When Ba3Al2Si2 (Immm, orthorhombic) (pair: Al Si) is calculated with PET-MAD scaled to r2SCAN, in a cluster expansion on structures that the potential relaxed and DFT didn't (remark: or higher), the complete disordering temperature (MLIP-based cluster expansion, scaled to DFT) is 4000 K.